Nb8Ni3Pd (C2/m) by r²SCAN => unit-cell volume 378.2 Å³, number of atoms in the cell 24
CsRb2Ta3O12B2 (Amm2) by r²SCAN => unit-cell volume (Z = 2) 541.2 Å³
δ-NbN by GGA-PBEsol => unit-cell volume (Z = 4) 85.93 Å³
SnTiNbTaS8 (P-1) by r2SCAN+D3(BJ) => unit-cell volume (Z = 1) 249.4 Å³, volume per atom 20.79 Å³
thorium uranium carbide Th3UC4 (Cmmm) by r²SCAN => unit-cell volume 292.2 Å³, number of atoms in the cell 16
Sb2Se2Te (R3m) by r2SCAN+D3(BJ) => unit-cell volume (hexagonal axes, Z = 3) 431.9 Å³
potassium lead lanthanum fluoride KPb4LaF12 (C2/m) by r²SCAN => unit-cell volume 624.2 Å³, number of formula units Z 2, volume per atom 17.34 Å³
hafnium copper germanide Hf2CuGe2 (C2/m) by r²SCAN => unit-cell volume (20 atoms) 334.0 Å³
N2H8ZnF4 (P21/c) by r2SCAN+rVV10 => unit-cell volume 226.8 Å³, number of atoms in the cell 30
Mg2SiO4 (Cmc21) by r²SCAN => unit-cell volume (Z = 4) 242.8 Å³
tantalum oxide Ta2O5 (I-4) by HSE => unit-cell volume 956.9 Å³, number of formula units Z 10
Nb3SeI4Cl3 (P3m1) by r2SCAN+rVV10 => unit-cell volume 309.9 Å³, number of atoms in the cell 11
ScOCl (R-3m) by r²SCAN => unit-cell volume (hexagonal axes) 303.3 Å³, number of formula units Z 6
rubidium bromide RbBr5 (I4/mmm) by r2SCAN+rVV10 => unit-cell volume (12 atoms) 470.0 Å³
ZnSnO3 (R3c) by rigid-ion Morse (force field) => unit-cell volume (hexagonal axes, 30 atoms) 330.8 Å³
MoSiSb (I4mm) by PET-OMAD-S (machine-learned potential) => unit-cell volume (Z = 2) 98.94 Å³
NaHgS (C2/m) by r²SCAN => unit-cell volume (12 atoms) 313.8 Å³
cesium zinc tin selenide Cs2ZnSn3Se8 (P212121) by HSE06+D3 => unit-cell volume (56 atoms) 1731 Å³
Hf-Zr-Ti-Al compound HfZr2TiAl3 (P-6m2) by r²SCAN => unit-cell volume (7 atoms) 131.2 Å³
monoclinic ZrO2 by rigid-ion Morse (force field) => unit-cell volume 141.6 Å³, number of atoms in the cell 12
In5AlP4Sb2 (Cm) by GGA-PBEsol => unit-cell volume 653.1 Å³, number of atoms in the cell 24, volume per atom 27.21 Å³
TaN (P-62m) by vdW-DF3-opt2 => unit-cell volume (6 atoms) 68.26 Å³
MoSSe (P63mc) by PBE+D3(BJ) => unit-cell volume 110.4 Å³, number of formula units Z 2
cobalt silicide CoSi2 (I4/mcm) by SG4 => unit-cell volume (Z = 4) 141.4 Å³
MgPt5Pd2 (I4/mmm) by LDA+SOC => unit-cell volume (Z = 2) 232.0 Å³
hafnium titanium telluride Hf5TiTe6 (P-62m) by PET-OMat-S (machine-learned potential) => unit-cell volume (12 atoms) 279.4 Å³
iron hydride FeH3 (Pm-3m) by r²SCAN => unit-cell volume (Z = 1) 17.61 Å³
Fe-Tl-Sn compound Fe3TlSn (Pnma) by GGA-PBE => unit-cell volume (Z = 4) 331.8 Å³
strontium cobalt niobium oxide Sr3CoNbO7 (Aea2) by r2SCAN+U => unit-cell volume (48 atoms) 647.5 Å³
Zr-In-Sn compound ZrInSn2 (P4/mmm) by LAK => unit-cell volume (4 atoms) 98.71 Å³
neptunium tin fluoride Np2SnF11 (Ibam) by r2SCAN+U => unit-cell volume (56 atoms) 902.2 Å³
Fe-Pt-Pd-Ni compound FePtPdNi (Cmmm) by EAM (force field) => unit-cell volume 205.4 Å³, number of atoms in the cell 16